Calculated properties

* RhGe (rhodium germanide) [No. 14]: r2SCAN meta-GGA average volume of rhodium atoms by Bader partitioning 16.1 Å³, average volume of germanium atoms by Bader partitioning 13.1 Å³
* LuB4 (lutetium tetraboride) [No. 127]: r2SCAN meta-GGA average volume of lutetium atoms by Bader partitioning 13.4 Å³, average volume of boron atoms by Bader partitioning 8.8 Å³
* Ti3MoZn2 [Cmmm]: r2SCAN meta-GGA average volume of titanium atoms by Bader partitioning 11.3 Å³, average volume of molybdenum atoms by Bader partitioning 22.1 Å³, average volume of zinc atoms by Bader partitioning 18.5 Å³
* Ta14NbW [Cmmm]: r2SCAN meta-GGA average volume of tantalum atoms by Bader partitioning 17.8 Å³, average volume of niobium atoms by Bader partitioning 16.5 Å³, average volume of tungsten atoms by Bader partitioning 20.8 Å³
* Nb3Se4S2 [No. 156]: r²SCAN+rVV10 average volume of niobium atoms by Bader partitioning 13.5 Å³, average volume of selenium atoms by Bader partitioning 27.0 Å³, average volume of sulfur atoms by Bader partitioning 25.7 Å³
* CaMnOS [P63mc]: r2SCAN meta-GGA average volume of calcium atoms by Bader partitioning 12.8 Å³, average volume of manganese atoms by Bader partitioning 13.1 Å³, average volume of oxygen atoms by Bader partitioning 17.7 Å³, average volume of sulfur atoms by Bader partitioning 27.5 Å³
* ScFePd6 [No. 123]: r2SCAN meta-GGA average volume of scandium atoms by Bader partitioning 9.8 Å³, average volume of iron atoms by Bader partitioning 10.9 Å³, average volume of palladium atoms by Bader partitioning 16.6 Å³
* YIn2 [No. 141]: r2SCAN meta-GGA average volume of yttrium atoms by Bader partitioning 17.8 Å³, average volume of indium atoms by Bader partitioning 29.2 Å³
* TaSe3 (tantalum triselenide) [No. 11]: r²SCAN+rVV10 average volume of tantalum atoms by Bader partitioning 12.9 Å³, average volume of selenium atoms by Bader partitioning 24.8 Å³
* V5Mo2Al [No. 139]: r2SCAN meta-GGA average volume of vanadium atoms by Bader partitioning 12.0 Å³, average volume of molybdenum atoms by Bader partitioning 18.9 Å³, average volume of aluminum atoms by Bader partitioning 13.9 Å³
* Pd4PtAgAu2 [No. 123]: r2SCAN meta-GGA average volume of palladium atoms by Bader partitioning 15.1 Å³, average volume of platinum atoms by Bader partitioning 17.0 Å³, average volume of silver atoms by Bader partitioning 14.8 Å³, average volume of gold atoms by Bader partitioning 17.2 Å³
* Hf3ZrZn4 [No. 123]: r2SCAN meta-GGA average volume of hafnium atoms by Bader partitioning 16.7 Å³, average volume of zirconium atoms by Bader partitioning 16.8 Å³, average volume of zinc atoms by Bader partitioning 18.9 Å³
* InRh4Te8 [No. 216]: r²SCAN+rVV10 average volume of indium atoms by Bader partitioning 25.7 Å³, average volume of rhodium atoms by Bader partitioning 18.0 Å³, average volume of tellurium atoms by Bader partitioning 32.9 Å³
* Co2Ni2Pt [No. 12]: r2SCAN meta-GGA average volume of cobalt atoms by Bader partitioning 10.3 Å³, average volume of nickel atoms by Bader partitioning 10.6 Å³, average volume of platinum atoms by Bader partitioning 16.9 Å³
* Sr4Ag3Au [No. 25]: r2SCAN meta-GGA average volume of strontium atoms by Bader partitioning 22.9 Å³, average volume of silver atoms by Bader partitioning 38.8 Å³, average volume of gold atoms by Bader partitioning 40.5 Å³
* rock-salt LiBr [Fm-3m]: r2SCAN meta-GGA average volume of lithium atoms by Bader partitioning 3.9 Å³, average volume of bromine atoms by Bader partitioning 37.2 Å³
* Ba3Pt2O7 [No. 9]: r2SCAN meta-GGA average volume of barium atoms by Bader partitioning 23.5 Å³, average volume of platinum atoms by Bader partitioning 15.0 Å³, average volume of oxygen atoms by Bader partitioning 13.5 Å³
* Y2InAlC [No. 123]: r2SCAN meta-GGA average volume of yttrium atoms by Bader partitioning 16.2 Å³, average volume of indium atoms by Bader partitioning 35.9 Å³, average volume of aluminum atoms by Bader partitioning 12.4 Å³, average volume of carbon atoms by Bader partitioning 20.8 Å³
* Ti4GaSi7 [I-4m2]: r2SCAN meta-GGA average volume of titanium atoms by Bader partitioning 9.9 Å³, average volume of gallium atoms by Bader partitioning 14.7 Å³, average volume of silicon atoms by Bader partitioning 16.9 Å³
* WO3 (tungsten trioxide) [No. 57]: r2SCAN meta-GGA average volume of tungsten atoms by Bader partitioning 9.0 Å³, average volume of oxygen atoms by Bader partitioning 15.0 Å³
* YZrTe3 [P21/m]: r²SCAN+rVV10 average volume of yttrium atoms by Bader partitioning 16.5 Å³, average volume of zirconium atoms by Bader partitioning 16.2 Å³, average volume of tellurium atoms by Bader partitioning 38.5 Å³
* L10 PdCd: r2SCAN meta-GGA average volume of palladium atoms by Bader partitioning 18.0 Å³, average volume of cadmium atoms by Bader partitioning 15.8 Å³
* VFe6Al5 [C2/m]: r2SCAN meta-GGA average volume of vanadium atoms by Bader partitioning 10.1 Å³, average volume of iron atoms by Bader partitioning 17.2 Å³, average volume of aluminum atoms by Bader partitioning 6.6 Å³
* In2RuI8 [No. 12]: r²SCAN+rVV10 average volume of indium atoms by Bader partitioning 21.7 Å³, average volume of ruthenium atoms by Bader partitioning 16.9 Å³, average volume of iodine atoms by Bader partitioning 45.9 Å³